a learned potential, harmonic, at constant volume, on a structure that the potential relaxed and DFT didn't gives TlSrI3 in R3c, No. 161 a constant-volume heat capacity CV at 298 K (MLIP, harmonic approximation) of 123.5 J/(mol K).
a learned potential, harmonic, at constant volume, on a structure that the potential relaxed and DFT didn't predicts that CsWO4H in P2_1/c, No. 14 has a constant-volume heat capacity CV at 298 K (MLIP, harmonic approximation) of 122.5 J/(mol K).
a learned potential, harmonic, at constant volume, on a structure that the potential relaxed and DFT didn't predicts that SrCuBi in P63/mmc (element: Sr) has a constant-volume heat capacity CV at 298 K (MLIP, harmonic approximation) of 73.2 J/(mol K).
a learned potential, harmonic, at constant volume, on a structure that the potential relaxed and DFT didn't predicts that ZrCoH3 in Cmcm (element: H) has a constant-volume heat capacity CV at 298 K (MLIP, harmonic approximation) of 57.0 J/(mol K).
a learned potential, harmonic, at constant volume, on a structure that the potential relaxed and DFT didn't predicts that Na5LiB2P4 in P-1 has a constant-volume heat capacity CV at 298 K (MLIP, harmonic approximation) of 258 J/(mol K).
a learned potential, harmonic, at constant volume, on a structure that the potential relaxed and DFT didn't predicts that LiPdH in P-6m2, No. 187 (element: Pd) has a constant-volume heat capacity CV at 298 K (MLIP, harmonic approximation) of 50.7 J/(mol K).
a learned potential, harmonic, at constant volume, on a structure that the potential relaxed and DFT didn't predicts that Li2WO5H2 in P1, No. 1 has a constant-volume heat capacity CV at 298 K (MLIP, harmonic approximation) of 164 J/(mol K).
a learned potential, harmonic, at constant volume, on a structure that the potential relaxed and DFT didn't gives Li4PdPt3H4 in P4/mmm (element: H) a constant-volume heat capacity CV at 298 K (MLIP, harmonic approximation) of 196 J/(mol K).
a learned potential, harmonic, at constant volume, on a structure that the potential relaxed and DFT didn't gives NaCoF3 in R3, No. 146 a constant-volume heat capacity CV at 298 K (MLIP, harmonic approximation) of 109.5 J/(mol K).
a learned potential, harmonic, at constant volume, on a structure that the potential relaxed and DFT didn't predicts that BeB2C2 in Cc has a constant-volume heat capacity CV at 298 K (MLIP, harmonic approximation) of 55.0 J/(mol K).
PET-MAD, harmonic, at constant volume, on a structure that the potential relaxed and DFT didn't predicts that NaGa3P2S2 in P-4m2 (element: Na) has a constant-volume heat capacity CV at 298 K (MLIP, harmonic approximation) of 177.6 J/(mol K).
PET-MAD, harmonic, at constant volume, on a structure that the potential relaxed and DFT didn't predicts that La3Ag3As4 in R-3m has a constant-volume heat capacity CV at 298 K (MLIP, harmonic approximation) of 243 J/(mol K).
a learned potential, harmonic, at constant volume, on a structure that the potential relaxed and DFT didn't predicts that Re2Sb4O13 in P2_1/c, No. 14 has a constant-volume heat capacity CV at 298 K (MLIP, harmonic approximation) of 365 J/(mol K).
a learned potential, harmonic, at constant volume, on a structure that the potential relaxed and DFT didn't gives ordered Zr0.25Ti0.75H in Cmmm, No. 65 (element: H) a constant-volume heat capacity CV at 298 K (MLIP, harmonic approximation) of 25.0 J/(mol K).
a learned potential, harmonic, at constant volume, on a structure that the potential relaxed and DFT didn't gives Ba2ScGaO5 in Imma, No. 74 a constant-volume heat capacity CV at 298 K (MLIP, harmonic approximation) of 183.6 J/(mol K).
a learned potential, harmonic, at constant volume, on a structure that the potential relaxed and DFT didn't predicts that CsCaInTe3 in Cmcm, No. 63 (element: Cs) has a constant-volume heat capacity CV at 298 K (MLIP, harmonic approximation) of 145.8 J/(mol K).